Computed values

When AgCr4MnSe8 (space group #216) (at 300 K) is calculated with r²SCAN, the phonon frequency at which cumulative κ_lat reaches 50% of the total is 33 cm^-1 and the phonon frequency at which cumulative κ_lat reaches 90% of the total is 94 cm^-1.

We ran r2SCAN+rVV10 on AgBr5Cs2Pd (space group #123) and found that its computed minimum direct band gap is 0.86 eV.

When C20H12N4NiS8 (space group #2) (at 2 GPa) is calculated with HISS, the maximum local spin moment is 0.186 Bohr magnetons.

When IrSn2Sr (space group #11) is calculated with r²SCAN, the orbital-resolved DOS at E_F for Sr 4d (eV⁻¹ per Sr atom) is 0.42, the orbital-resolved DOS at E_F for Ir 5d (eV⁻¹ per Ir atom) is 0.50, the orbital-resolved DOS at E_F for Sn 5s (eV⁻¹ per Sn atom) is 0.040 and the orbital-resolved DOS at E_F for Sn 5p (eV⁻¹ per Sn atom) is 0.41.